We ran HSE06 fit to orders on Mn3(SeO3)4 [P-1] (transition: Curie) and found that its Weiss temperature θ from exchange constants fitted to HSE06 spin-configuration energies is 12 K.